{"formula": "AgZnAl2", "sg": "P2/m, #10", "xc": "r2SCAN meta-GGA", "Ag 4d electron count per atom (filled states)": 9.8, "EF-referenced center of mass of the occupied Ag 4d partial DOS [eV]": -5.92, "Zn 3d electron count per atom (filled states)": 9.9, "EF-referenced center of mass of the occupied Zn 3d partial DOS [eV]": -7.96, "Al 3p electron count per atom (filled states)": 2.5, "EF-referenced center of mass of the occupied Al 3p partial DOS [eV]": -4.23}
{"formula": "Cu2Co(AsO4)2", "sg": "P-1, #2", "xc": "r2SCAN+U", "As 4p electron count per atom (filled states)": 1.2, "arsenic 4p band centre (filled states only, valence band top at zero) [eV]": -5.40, "O 2p electron count per atom (filled states)": 5.0, "oxygen 2p band centre (filled states only, valence band top at zero) [eV]": -3.26}
{"formula": "C18H12N2NiO4", "sg": "C2/m, #12", "xc": "r2SCAN+rVV10", "N 2p electron count per atom (filled states)": 3.4, "nitrogen 2p band centre (filled states only, valence band top at zero) [eV]": -5.02, "H 1s electron count per atom (filled states)": 0.7, "hydrogen 1s band centre (filled states only, valence band top at zero) [eV]": -6.44, "Ni 3d electron count per atom (filled states)": 8.2, "nickel 3d band centre (filled states only, valence band top at zero) [eV]": -1.50}
{"formula": "TiFeNi6", "sg": "P4/mmm, #123", "xc": "r2SCAN meta-GGA", "Ti 3d electron count per atom (filled states)": 3.0, "EF-referenced center of mass of the occupied Ti 3d partial DOS [eV]": -2.90, "Fe 3d electron count per atom (filled states)": 6.5, "EF-referenced center of mass of the occupied Fe 3d partial DOS [eV]": -3.90, "Ni 3d electron count per atom (filled states)": 8.8, "EF-referenced center of mass of the occupied Ni 3d partial DOS [eV]": -2.28}
{"formula": "Sr2MgPd2Zn", "sg": "Ibam", "xc": "r2SCAN meta-GGA", "Pd 4d electron count per atom (filled states)": 9.7, "EF-referenced center of mass of the occupied Pd 4d partial DOS [eV]": -2.99, "Zn 3d electron count per atom (filled states)": 10, "EF-referenced center of mass of the occupied Zn 3d partial DOS [eV]": -7.35}
{"formula": "BaPd4In6", "sg": "I-42m, #121", "xc": "r2SCAN meta-GGA", "In 5p electron count per atom (filled states)": 2.0, "EF-referenced center of mass of the occupied In 5p partial DOS [eV]": -2.68}
{"formula": "La2GaGe6", "sg": "C2/m, #12", "xc": "r2SCAN meta-GGA", "Ga 4p electron count per atom (filled states)": 1.9, "EF-referenced center of mass of the occupied Ga 4p partial DOS [eV]": -4.59, "Ge 4s electron count per atom (filled states)": 1.4, "EF-referenced center of mass of the occupied Ge 4s partial DOS [eV]": -8.70, "Ge 4p electron count per atom (filled states)": 2.6, "EF-referenced center of mass of the occupied Ge 4p partial DOS [eV]": -3.31}
{"formula": "KClO2", "sg": "Cmcm", "xc": "r2SCAN meta-GGA", "K 3p electron count per atom (filled states)": 6.0, "potassium 3p band centre (filled states only, valence band top at zero) [eV]": -13.14, "Cl 3p electron count per atom (filled states)": 3.5, "chlorine 3p band centre (filled states only, valence band top at zero) [eV]": -6.23, "O 2p electron count per atom (filled states)": 4.7, "oxygen 2p band centre (filled states only, valence band top at zero) [eV]": -3.91}
{"formula": "Y7FeCl12", "sg": "R-3, #148", "xc": "r2SCAN+rVV10", "Y 4d electron count per atom (filled states)": 1.8, "yttrium 4d band centre (filled states only, valence band top at zero) [eV]": -3.26, "Fe 3d electron count per atom (filled states)": 6.9, "iron 3d band centre (filled states only, valence band top at zero) [eV]": -1.50, "Cl 3p electron count per atom (filled states)": 5.4, "chlorine 3p band centre (filled states only, valence band top at zero) [eV]": -6.08}
{"formula": "CoFe2(AsO4)2(OH)2·4H2O", "sg": "P21/c", "xc": "r2SCAN+U", "Co 3d electron count per atom (filled states)": 7.2, "cobalt 3d band centre (filled states only, valence band top at zero) [eV]": -1.93, "Fe 3d electron count per atom (filled states)": 5.6, "iron 3d band centre (filled states only, valence band top at zero) [eV]": -6.21, "H 1s electron count per atom (filled states)": 0.3, "hydrogen 1s band centre (filled states only, valence band top at zero) [eV]": -7.29}
{"formula": "Li2Mn3RhO8", "sg": "C2/m, #12", "xc": "r2SCAN+U", "Mn 3d electron count per atom (filled states)": 4.8, "manganese 3d band centre (filled states only, valence band top at zero) [eV]": -5.09, "Rh 4d electron count per atom (filled states)": 7.3, "rhodium 4d band centre (filled states only, valence band top at zero) [eV]": -2.80, "O 2p electron count per atom (filled states)": 5.0, "oxygen 2p band centre (filled states only, valence band top at zero) [eV]": -4.55}
{"formula": "monoclinic CsHSO4", "xc": "r2SCAN meta-GGA", "O 2p electron count per atom (filled states)": 4.9, "oxygen 2p band centre (filled states only, valence band top at zero) [eV]": -2.68}
{"formula": "Hf6Sn2As", "sg": "P-62m, #189", "xc": "r2SCAN meta-GGA", "As 4s electron count per atom (filled states)": 1.4, "EF-referenced center of mass of the occupied As 4s partial DOS [eV]": -12.66, "As 4p electron count per atom (filled states)": 3.6, "EF-referenced center of mass of the occupied As 4p partial DOS [eV]": -4.81}
{"formula": "SrGaAl3", "sg": "I4mm, #107", "xc": "r2SCAN meta-GGA", "Ga 4s electron count per atom (filled states)": 1.1, "EF-referenced center of mass of the occupied Ga 4s partial DOS [eV]": -7.13, "Ga 4p electron count per atom (filled states)": 2.6, "EF-referenced center of mass of the occupied Ga 4p partial DOS [eV]": -3.08, "Al 3p electron count per atom (filled states)": 2.3, "EF-referenced center of mass of the occupied Al 3p partial DOS [eV]": -3.43}
{"formula": "Sc2MgCBi", "sg": "P4/mmm, #123", "xc": "r2SCAN meta-GGA", "Bi 6p electron count per atom (filled states)": 4.2, "EF-referenced center of mass of the occupied Bi 6p partial DOS [eV]": -3.84}
{"formula": "argyrodite Ag8SiSe6", "sg": "Pmn2_1, #31", "xc": "r2SCAN meta-GGA", "Ag 4d electron count per atom (filled states)": 9.9, "silver 4d band centre (filled states only, valence band top at zero) [eV]": -3.63, "Si 3p electron count per atom (filled states)": 2.3, "Se 4p electron count per atom (filled states)": 4.8, "selenium 4p band centre (filled states only, valence band top at zero) [eV]": -3.01}
{"formula": "Y2Mg2Ge3", "sg": "C2/m, #12", "xc": "r2SCAN meta-GGA", "Y 4d electron count per atom (filled states)": 2.0, "EF-referenced center of mass of the occupied Y 4d partial DOS [eV]": -2.08, "Ge 4s electron count per atom (filled states)": 1.5, "EF-referenced center of mass of the occupied Ge 4s partial DOS [eV]": -8.16, "Ge 4p electron count per atom (filled states)": 3.6, "EF-referenced center of mass of the occupied Ge 4p partial DOS [eV]": -1.88}
{"formula": "β-RbMnCl3·2H2O", "xc": "r2SCAN+U", "Rb 4p electron count per atom (filled states)": 6.0, "rubidium 4p band centre (filled states only, valence band top at zero) [eV]": -9.38, "Mn 3d electron count per atom (filled states)": 5.2, "manganese 3d band centre (filled states only, valence band top at zero) [eV]": -2.36, "O 2p electron count per atom (filled states)": 5.1, "oxygen 2p band centre (filled states only, valence band top at zero) [eV]": -5.12}
{"formula": "MgMnCrS4", "sg": "C2/c, #15", "xc": "r2SCAN meta-GGA", "Mn 3d electron count per atom (filled states)": 5.2, "manganese 3d band centre (filled states only, valence band top at zero) [eV]": -3.39, "Cr 3d electron count per atom (filled states)": 4.6, "chromium 3d band centre (filled states only, valence band top at zero) [eV]": -2.59, "S 3p electron count per atom (filled states)": 4.9, "sulfur 3p band centre (filled states only, valence band top at zero) [eV]": -3.28}
{"formula": "CaZn", "sg": "Cmcm, #63", "xc": "r2SCAN meta-GGA", "Zn 3d electron count per atom (filled states)": 10, "EF-referenced center of mass of the occupied Zn 3d partial DOS [eV]": -7.34}
{"formula": "Na2BiPuO6", "sg": "R3, #146", "xc": "r2SCAN+U", "Bi 6s electron count per atom (filled states)": 1.7, "bismuth 6s band centre (filled states only, valence band top at zero) [eV]": -8.37, "Bi 6p electron count per atom (filled states)": 1.2, "bismuth 6p band centre (filled states only, valence band top at zero) [eV]": -4.40, "Pu 6d electron count per atom (filled states)": 1.7, "plutonium 6d band centre (filled states only, valence band top at zero) [eV]": -3.97}
{"formula": "Sc3MgAu2", "sg": "Pmc2_1, #26", "xc": "r2SCAN meta-GGA", "Sc 3d electron count per atom (filled states)": 1.9, "EF-referenced center of mass of the occupied Sc 3d partial DOS [eV]": -1.75, "Au 5d electron count per atom (filled states)": 9.5, "EF-referenced center of mass of the occupied Au 5d partial DOS [eV]": -5.32}
{"formula": "C12H16N2O5", "sg": "P-1, #2", "xc": "r2SCAN+rVV10", "N 2p electron count per atom (filled states)": 3.6, "nitrogen 2p band centre (filled states only, valence band top at zero) [eV]": -5.94}
{"formula": "C10H8N14O10", "sg": "P-1, #2", "xc": "r2SCAN+rVV10", "C 2p electron count per atom (filled states)": 2.2, "carbon 2p band centre (filled states only, valence band top at zero) [eV]": -5.70, "H 1s electron count per atom (filled states)": 0.5, "hydrogen 1s band centre (filled states only, valence band top at zero) [eV]": -7.67, "O 2p electron count per atom (filled states)": 4.3, "oxygen 2p band centre (filled states only, valence band top at zero) [eV]": -3.82}
{"formula": "C8H8O3", "sg": "Cc, #9", "xc": "r2SCAN+rVV10", "C 2p electron count per atom (filled states)": 2.7, "carbon 2p band centre (filled states only, valence band top at zero) [eV]": -4.84, "H 1s electron count per atom (filled states)": 0.6, "hydrogen 1s band centre (filled states only, valence band top at zero) [eV]": -5.61, "O 2p electron count per atom (filled states)": 4.5, "oxygen 2p band centre (filled states only, valence band top at zero) [eV]": -4.23}
{"formula": "CaLaPt2", "sg": "Amm2", "xc": "r2SCAN meta-GGA", "La 5d electron count per atom (filled states)": 2.1, "EF-referenced center of mass of the occupied La 5d partial DOS [eV]": -2.97, "La 4f electron count per atom (filled states)": 0.2, "EF-referenced center of mass of the occupied La 4f partial DOS [eV]": -2.51, "Pt 5d electron count per atom (filled states)": 9.2, "EF-referenced center of mass of the occupied Pt 5d partial DOS [eV]": -3.17}
{"formula": "Sr3Ta2MoO9", "sg": "P-3m1, #164", "xc": "r2SCAN+U", "Ta 5d electron count per atom (filled states)": 2.6, "EF-referenced center of mass of the occupied Ta 5d partial DOS [eV]": -7.17, "Mo 4d electron count per atom (filled states)": 4.2, "EF-referenced center of mass of the occupied Mo 4d partial DOS [eV]": -5.04, "O 2p electron count per atom (filled states)": 5.1, "EF-referenced center of mass of the occupied O 2p partial DOS [eV]": -6.46}
{"formula": "Ti2CoPt9", "sg": "P4/mmm, #123", "xc": "r2SCAN meta-GGA", "Ti 3d electron count per atom (filled states)": 2.8, "EF-referenced center of mass of the occupied Ti 3d partial DOS [eV]": -3.11, "Co 3d electron count per atom (filled states)": 7.5, "EF-referenced center of mass of the occupied Co 3d partial DOS [eV]": -2.91, "Pt 5d electron count per atom (filled states)": 8.9, "EF-referenced center of mass of the occupied Pt 5d partial DOS [eV]": -3.77}
{"formula": "Nb2WMn", "sg": "Fm-3m, #225", "xc": "r2SCAN meta-GGA", "Nb 4d electron count per atom (filled states)": 4.3, "EF-referenced center of mass of the occupied Nb 4d partial DOS [eV]": -2.34, "W 5d electron count per atom (filled states)": 5.1, "EF-referenced center of mass of the occupied W 5d partial DOS [eV]": -2.23, "Mn 3d electron count per atom (filled states)": 5.7, "EF-referenced center of mass of the occupied Mn 3d partial DOS [eV]": -2.23}
{"formula": "C12H9FOS2", "sg": "P21", "xc": "r2SCAN+rVV10", "S 3p electron count per atom (filled states)": 3.7, "sulfur 3p band centre (filled states only, valence band top at zero) [eV]": -3.47, "F 2p electron count per atom (filled states)": 5.2, "fluorine 2p band centre (filled states only, valence band top at zero) [eV]": -6.39}
{"formula": "Y2CuN", "sg": "Cmcm, #63", "xc": "r2SCAN meta-GGA", "Y 4d electron count per atom (filled states)": 1.9, "EF-referenced center of mass of the occupied Y 4d partial DOS [eV]": -2.50, "Cu 3d electron count per atom (filled states)": 9.7, "EF-referenced center of mass of the occupied Cu 3d partial DOS [eV]": -3.17, "N 2p electron count per atom (filled states)": 4.1, "EF-referenced center of mass of the occupied N 2p partial DOS [eV]": -3.55}
{"formula": "Zn2InGa4", "sg": "Immm, #71", "xc": "r2SCAN meta-GGA", "Ga 4s electron count per atom (filled states)": 1.2, "EF-referenced center of mass of the occupied Ga 4s partial DOS [eV]": -5.98, "Ga 4p electron count per atom (filled states)": 2.3, "EF-referenced center of mass of the occupied Ga 4p partial DOS [eV]": -3.92}